Calculated properties

r2SCAN+rVV10 predicts that monolayer PtTe2 on VN(100) has an unrelaxed work of adhesion of 0.699 J/m², an equilibrium interlayer distance deq of 2.98 Å, a contact work function of 3.78 eV and a vacuum level (VL) shift due to the added sheet of 0.627 eV.

r2SCAN+rVV10 predicts that the CoSi2(111)–1L MoSe2 interface has an unrelaxed work of adhesion of 0.409 J/m², an equilibrium interlayer distance deq of 3.04 Å, a contact work function of 5.27 eV and a vacuum level (VL) shift due to the added sheet of -0.274 eV.

r2SCAN+rVV10 gives the HfSiS–1L MoS2 interface an unrelaxed work of adhesion of 0.298 J/m², an equilibrium interlayer distance deq of 3.301 Å, a contact work function of 4.785 eV and a vacuum level (VL) shift due to the added sheet of 0.126 eV.

r2SCAN+rVV10 predicts that the TaSe2–1L WSSe (Se side down) interface has an unrelaxed work of adhesion of 0.303 J/m², an equilibrium interlayer distance deq of 3.46 Å, a contact work function of 5.587 eV and a vacuum level (VL) shift due to the added sheet of 0.357 eV.

r2SCAN+rVV10 gives monolayer WS2 on Y(0001) an unrelaxed work of adhesion of 1.586 J/m², an equilibrium interlayer distance deq of 2.358 Å, a contact work function of 3.340 eV and a vacuum level (VL) shift due to the added sheet of 1.027 eV.

r2SCAN+rVV10 gives the W(110)–1L WSe2 interface an unrelaxed work of adhesion of 1.21 J/m², an equilibrium interlayer distance deq of 2.56 Å, a contact work function of 4.96 eV and a vacuum level (VL) shift due to the added sheet of -0.779 eV.

r2SCAN+rVV10 predicts that the Ir(111)–1L ZrSe3 interface (remark: the sheet didn't stay whole) has an unrelaxed work of adhesion of 1.881 J/m², an equilibrium interlayer distance deq of 2.407 Å, a contact work function of 5.614 eV and a vacuum level (VL) shift due to the added sheet of -0.704 eV.

r2SCAN+rVV10 gives the TaS2–1L GaS interface an unrelaxed work of adhesion of 0.250 J/m², an equilibrium interlayer distance deq of 3.34 Å, a contact work function of 6.13 eV and a vacuum level (VL) shift due to the added sheet of -0.241 eV.

r2SCAN+rVV10 predicts that monolayer PdSe2 on Au(111) has an unrelaxed work of adhesion of 0.803 J/m², an equilibrium interlayer distance deq of 2.54 Å, a contact work function of 5.30 eV and a vacuum level (VL) shift due to the added sheet of -0.588 eV.

r2SCAN+rVV10 gives the Pt(100)–1L PbI2 interface (remark: the sheet didn't stay whole) an unrelaxed work of adhesion of 1.653 J/m², an equilibrium interlayer distance deq of 2.358 Å, a contact work function of 5.798 eV and a vacuum level (VL) shift due to the added sheet of -0.768 eV.

r2SCAN+rVV10 predicts that monolayer MoSSe (Se side down) on VSe2 has an unrelaxed work of adhesion of 0.320 J/m², an equilibrium interlayer distance deq of 3.397 Å, a contact work function of 5.225 eV and a vacuum level (VL) shift due to the added sheet of 0.586 eV.

r2SCAN+rVV10 gives the Ca2N–1L InSe interface (remark: the sheet didn't stay whole) an unrelaxed work of adhesion of 2.524 J/m², an equilibrium interlayer distance deq of 2.406 Å, a contact work function of 3.593 eV and a vacuum level (VL) shift due to the added sheet of 0.954 eV.